First-principles data

Q: What does r2SCAN+U give for Cu2Nb2O7 [P-1]?
A: The density is 4.90 g/cm³ and the energy above competing phases is 71 meV/atom.